Q: What does r²SCAN give for Ca3 Ga2 N4 (C2/m, No. 12)?
A: The electron density of states mass is 0.32 m_e, the effective density of conduction states at 300 K is 4.6e+18 per cm³, the distance to the next conduction band is 1.88 eV, the hole mass is 1.0 m_e, the hole density of states mass is 2.7 m_e and the effective density of valence states at 300 K is 1.1e+20 per cm³.

Q: What does HSE06 give for ordered Mg₀.₇₅Zn₀.₂₅O (Pmmm, No. 47)?
A: The calculated least direct gap is 5.41 eV and the calculated band gap with spin-orbit coupling is 4.88 eV.

Q: What does EAM (force field) give for Cu1 Pt8 (I4/mmm, No. 139)?
A: The shear modulus (Hill average) is 72.40 GPa, the Young's modulus (Hill average) is 200.0 GPa, the elastic constant C11 is 386.7 GPa, the elastic constant C12 is 205.5 GPa, the elastic constant C13 is 246.4 GPa and the elastic constant C33 is 350.3 GPa.

Q: What does r2SCAN+rVV10 give for C5H8N2 (P21/c)?
A: The energy above hull is 145 meV/atom, the cohesive energy is 4.55 eV/atom and the density is 1.24 g/cm³.